DFT results

compound; space group; case; functional; energy of Mn²⁺'s emission from r2SCAN+U [eV]
Cd1 S4 Si1 Zn1; I-4, tetragonal; ion: Mn2+, site: Zn; r²SCAN+U, scaled to measurement; 1.93
CsCdPO4; P63; ion: Mn2+; r²SCAN+U, scaled to measurement; 2.56
Sr-åkermanite (Sr2MgSi2O7); P-421m; -; r²SCAN+U, scaled to measurement; 2.35